When YScPdCu (P4/nmm) is calculated with DFT (r2SCAN), the unit-cell volume is 154.2 Å³, the number of atoms in the cell is 8 and the volume per atom is 19.28 Å³.
We ran DFT-PBEsol on hexagonal Ti2Ta (#191) and found that its conventional cell volume is 50.74 Å³ and its number of atoms in the cell is 3.
When MoNb2W3 (P4/mmm) is calculated with hybrid DFT (HSE06), the unit cell volume is 97.91 Å³, the number of atoms in the cell is 6 and the volume per atom is 16.32 Å³.
When perovskite potassium magnesium fluoride (#221) is calculated with DFT (r2SCAN), the volume of the unit cell is 63.10 Å³ and the number of atoms in the cell is 5.
We ran vdW-DF-C09 on rhombohedral Sn2GeSe6 (#148) and found that its unit-cell volume (hexagonal axes, 27 atoms) is 658.6 Å³.
We ran DFT-PBE on tetragonal ZrWO5 (#107) and found that its volume of the unit cell (14 atoms) is 278.9 Å³.
When PtPdAu2 (P2/m) is calculated with DFT-PBEsol, the unit cell volume is 189.7 Å³ and the number of atoms in the cell is 12.
We ran r2SCAN+U on orthorhombic Pb2FeNbO6 (#38) and found that its unit-cell volume is 527.6 Å³, its number of formula units Z is 4 and its volume per atom is 13.19 Å³.
We ran DFT (r2SCAN) on Sr3Zr2O7 (I4/mmm) and found that its unit-cell volume is 359.0 Å³ and its number of formula units Z is 2.
We ran hybrid DFT (HSE06) on orthorhombic Al4SiC4 (#62) and found that its unit cell volume (Z = 4) is 400.7 Å³ and its volume per atom is 11.13 Å³.
We ran r2SCAN+rVV10 on triclinic C9H11AlO2Se (#2) and found that its unit-cell volume (Z = 2) is 509.8 Å³ and its volume per atom is 10.62 Å³.
When tetragonal K5AuO2S (#123) is calculated with DFT-PBEsol, the conventional cell volume is 243.1 Å³ and the number of formula units Z is 1.
When Ba2CrF6 (I4/mmm) is calculated with r2SCAN+U, the conventional cell volume is 279.4 Å³, the number of formula units Z is 2 and the volume per atom is 15.52 Å³.
We ran DFT-PBE on cubic strontium chloride and found that its unit-cell volume (12 atoms) is 349.4 Å³ and its volume per atom is 29.12 Å³.
We ran DFT (r2SCAN) on trigonal Y3PSe2 (#164) and found that its volume of the conventional unit cell is 141.5 Å³ and its number of formula units Z is 1.
We ran SevenNet-l3i5 (machine-learned potential) on rhombohedral MnAsO3 (#160) and found that its volume of the conventional unit cell (hexagonal axes, 15 atoms) is 202.3 Å³ and its volume per atom is 13.49 Å³.
We ran Stillinger-Weber (force field) on orthorhombic CdZn3S2Se2 (#35) and found that its conventional cell volume (16 atoms) is 361.0 Å³ and its volume per atom is 22.56 Å³.
When cubic K2HgSe (#225) is calculated with SevenNet-0 (machine-learned potential), the unit cell volume (16 atoms) is 522.9 Å³.
We ran hybrid DFT (HSE06) on orthorhombic CsNa2F3 (#71) and found that its conventional cell volume is 213.1 Å³, its number of atoms in the cell is 12 and its volume per atom is 17.76 Å³.
We ran DFT (LDA) on scheelite-type barium tungstate (#88) and found that its unit cell volume (Z = 4) is 378.9 Å³ and its volume per atom is 15.79 Å³.
When tetragonal LiAl3As2Se2 (#115) is calculated with r2SCAN+rVV10, the conventional cell volume is 181.8 Å³ and the number of atoms in the cell is 8.
When orthorhombic Ga2SeS (#31) is calculated with PET-MAD-S 1.6 (machine-learned potential), the volume of the unit cell is 198.1 Å³ and the number of formula units Z is 2.
We ran PET-MAD-S 1.6 (machine-learned potential) on BeZnPb2SbPAs2 (P1) and found that its unit cell volume is 205.4 Å³ and its number of formula units Z is 1.
We ran DFT (r2SCAN) on Rh5Pt3 (P4/mmm) and found that its unit cell volume (8 atoms) is 114.6 Å³ and its volume per atom is 14.32 Å³.